At the r2SCAN level, Gd2GeO5 (space group Pnma) (at 600 kelvin) shows a lattice thermal conductivity of 3.4 W/(m K), an isotopically pure lattice thermal conductivity of 3.4 W/(m K), a lattice thermal conductivity in 100 nm grains of 2.4 W/(m K), a lattice thermal diffusivity of 1.2 mm²/s, an isochoric heat capacity of 2.84 MJ/(m³ K) and a heat capacity weighted anharmonic linewidth percent of frequency of 5.6. At the r2SCAN level, AgLaO3 (space group Pbcm) (at 300 kelvin) shows a lattice thermal conductivity of 7.5 W/(m K), an isotopically pure lattice thermal conductivity of 7.5 W/(m K), a lattice thermal conductivity in 100 nm grains of 4.1 W/(m K), a lattice thermal diffusivity of 3.3 mm²/s, an isochoric heat capacity of 2.26 MJ/(m³ K) and a heat capacity weighted anharmonic linewidth percent of frequency of 1.9. According to r2SCAN+rVV10, Ba5In4Te4S7 (space group Imm2) (at 300 K) has a lattice thermal conductivity of 1.4 W/(m K), an isotopically pure lattice thermal conductivity of 1.4 W/(m K), a lattice thermal conductivity in 100 nm grains of 1.1 W/(m K), a lattice thermal diffusivity of 1.1 mm²/s, an isochoric heat capacity of 1.25 MJ/(m³ K) and a heat capacity weighted anharmonic linewidth percent of frequency of 1.9. According to r2SCAN, CdEuB5O10 (space group P2_1/c) (at 300 kelvin) has a lattice thermal conductivity of 3.0 W/(m K), an isotopically pure lattice thermal conductivity of 3.1 W/(m K), a lattice thermal conductivity in 100 nm grains of 2.3 W/(m K), a lattice thermal diffusivity of 1.3 mm²/s, an isochoric heat capacity of 2.42 MJ/(m³ K) and a heat capacity weighted anharmonic linewidth percent of frequency of 1.2.